When Sc5CrRu6 in #71 is calculated with DFT (r2SCAN), the calculated band gap is 0.00 eV. We ran hybrid DFT (HSE06) on LaAsO4 in #141 and found that its calculated band gap is 6.10 eV.